r2SCAN+DMFT at 600 K with a fixed double counting, paramagnetic, from the conductivity under 0.5 eV gives HoFe4B (space group P6/mmm) a plasma energy from the DMFT conductivity integrated up to 0.5 eV of 4.37 eV.

r2SCAN+DMFT at 600 K with no U on the anions, paramagnetic, from the conductivity under 0.5 eV gives Ti2O3 (space group C2/c, #15) (double counting: following, bands: r2scan, kelvin: 600, wavelength: 633) (remark: as a metal, which may be false) a plasma energy from the DMFT conductivity integrated up to 0.5 eV of 2.69 eV.

r2SCAN+DMFT at 600 K with a fixed double counting, paramagnetic, from the conductivity under 0.5 eV gives PrMn2Si2 (space group I4/mmm) a plasma energy from the DMFT conductivity integrated up to 0.5 eV of 3.02 eV.